{"formula": "NiCo2Fe6Y3", "sg": "No. 166", "xc": "DFT-r2SCAN", "energy above hull [meV/atom]": 83, "cohesive energy [eV/atom]": 4.61, "states at Fermi level [per eV per atom]": 0.61, "unenhanced Sommerfeld coefficient [mJ/(mol K²)]": 17.3, "density [g/cm³]": 6.94}
{"formula": "Pd3CuTe6", "sg": "No. 146", "xc": "DFT-r2SCAN", "energy above hull [meV/atom]": 79, "cohesive energy [eV/atom]": 3.20, "states at Fermi level [per eV per atom]": 0.52, "unenhanced Sommerfeld coefficient [mJ/(mol K²)]": 12.2, "density [g/cm³]": 7.74, "formation energy with spin-orbit coupling [eV/atom]": -0.221}
{"formula": "InTi3", "sg": "No. 139", "case": "-1% [001] uniaxial strain", "xc": "PBEsol+DMFT", "electronic heat capacity coefficient γ [mJ/(mol K²)]": 9.828}
{"formula": "Sn4Co", "sg": "No. 123", "xc": "DFT-r2SCAN", "energy above hull [meV/atom]": 90, "cohesive energy [eV/atom]": 3.46, "states at Fermi level [per eV per atom]": 0.40, "unenhanced Sommerfeld coefficient [mJ/(mol K²)]": 4.75, "density [g/cm³]": 7.64, "formation energy with spin-orbit coupling [eV/atom]": 0.092}
{"formula": "Pd6Ge2P", "sg": "P-62m", "xc": "DFT-r2SCAN", "energy above hull [meV/atom]": 0.0, "cohesive energy [eV/atom]": 4.49, "states at Fermi level [per eV per atom]": 0.17, "unenhanced Sommerfeld coefficient [mJ/(mol K²)]": 3.60, "density [g/cm³]": 10.24}
{"formula": "Sn13Co4Tb3", "sg": "No. 223", "xc": "DFT-r2SCAN", "remark": "4f levels left out", "energy above hull [meV/atom]": 40, "states at Fermi level [per eV per atom]": 0.35, "unenhanced Sommerfeld coefficient [mJ/(mol K²)]": 16.8, "density [g/cm³]": 8.75, "formation energy with spin-orbit coupling [eV/atom]": -0.255}
{"formula": "β-MoGe2", "xc": "PBEsol+DMFT", "electronic heat capacity coefficient γ [mJ/(mol K²)]": 1.314}
{"formula": "LiMnC2O6", "sg": "No. 2", "xc": "r2SCAN+U", "vibrational entropy (50 K) [J/(mol K)]": 5, "vibrational entropy (100 K) [J/(mol K)]": 28, "vibrational entropy (200 K) [J/(mol K)]": 88, "vibrational entropy (298 K) [J/(mol K)]": 142, "vibrational entropy (600 K) [J/(mol K)]": 268, "vibrational entropy (1000 K) [J/(mol K)]": 380}
{"formula": "Hf2CoSn", "sg": "P21/m", "case": "(100) surface, 5.4 Å film", "xc": "PBEsol+DMFT", "electronic heat capacity coefficient γ [mJ/(mol K²)]": 6.684}
{"formula": "CrFe5Al4", "sg": "P4/mmm", "case": "+1.5% uniaxial strain along [001]", "xc": "PBEsol+DMFT", "electronic heat capacity coefficient γ [mJ/(mol K²)]": 47.73}
{"formula": "Rh2NiFe", "sg": "No. 123", "xc": "DFT-r2SCAN", "energy above hull [meV/atom]": 36, "cohesive energy [eV/atom]": 5.14, "states at Fermi level [per eV per atom]": 0.95, "unenhanced Sommerfeld coefficient [mJ/(mol K²)]": 8.92, "density [g/cm³]": 10.41}
{"formula": "AlNi4As3", "sg": "No. 187", "xc": "DFT-r2SCAN", "energy above hull [meV/atom]": 68, "cohesive energy [eV/atom]": 4.18, "states at Fermi level [per eV per atom]": 0.60, "unenhanced Sommerfeld coefficient [mJ/(mol K²)]": 11.28, "density [g/cm³]": 7.25}
{"formula": "AuSr", "sg": "No. 63", "xc": "DFT-r2SCAN", "energy above hull [meV/atom]": 0.0, "cohesive energy [eV/atom]": 3.43, "states at Fermi level [per eV per atom]": 0.62, "unenhanced Sommerfeld coefficient [mJ/(mol K²)]": 2.94, "density [g/cm³]": 8.02, "formation energy with spin-orbit coupling [eV/atom]": -0.815}
{"formula": "MgPtNiAl", "sg": "F-43m", "xc": "PBEsol+DMFT", "electronic heat capacity coefficient γ [mJ/(mol K²)]": 5.200}
{"formula": "Sn4PtRh3Sr2", "sg": "No. 115", "xc": "DFT-r2SCAN", "energy above hull [meV/atom]": 39, "cohesive energy [eV/atom]": 4.56, "states at Fermi level [per eV per atom]": 0.71, "unenhanced Sommerfeld coefficient [mJ/(mol K²)]": 16.7, "density [g/cm³]": 8.52, "formation energy with spin-orbit coupling [eV/atom]": -0.687}
{"formula": "Al4Au4Ba3", "sg": "No. 63", "xc": "DFT-r2SCAN", "energy above hull [meV/atom]": 8, "cohesive energy [eV/atom]": 3.79, "states at Fermi level [per eV per atom]": 0.43, "unenhanced Sommerfeld coefficient [mJ/(mol K²)]": 11.2, "density [g/cm³]": 7.75, "formation energy with spin-orbit coupling [eV/atom]": -0.712}